Calculated properties

Formula & Space group & Theory & Result \\
\hline
orthorhombic Ca$_3$Sn$_4$S$_7$ & Imm2, #44 & r2SCAN+rVV10 & unit cell volume 662.5 Å³; number of atoms in the cell 28; volume per atom 23.66 Å³ \\
monoclinic InRhI$_6$ & C2, #5 & r2SCAN+rVV10 & unit-cell volume 575.7 Å³; number of formula units Z 2; volume per atom 35.98 Å³ \\
NbPd3 & P63/mmc & PBEsol & volume of the unit cell 119.9 Å³; number of formula units Z 2 \\
hexagonal Sn & P6$_3$/mmc, #194 & TPSS & unit cell volume (8 atoms) 288.8 Å³ \\